Calculated properties

We ran r2SCAN on amorphous SiO2/largely crystalline HfO2 with an oxide layer of 75% Nb and 25% Y (remark: a learned potential made the glass) and found that its shift in threshold voltage is -0.268 V, its change in thickness on adding the layer is 3.158 Å and its energy per cation relative to the crystalline oxide is -0.033 eV.

We ran r2SCAN on amorphous SiO2/largely crystalline HfO2 with an oxide layer of 50% Be and 50% P, at 3.6×10¹⁴ cations/cm² (remark: a learned potential made the glass; this method failed its lab check) and found that its shift in threshold voltage is -0.170 V, its change in thickness on adding the layer is 1.301 Å and its energy per cation relative to the crystalline oxide is -0.069 eV.

When amorphous SiO2/HfO2 with an oxide layer of 50% Eu and 50% Ga is calculated with r2SCAN (remark: a learned potential made the glass), the shift in threshold voltage is -0.156 V, the change in thickness on adding the layer is 2.35 Å and the energy per cation relative to the crystalline oxide is 0.017 eV.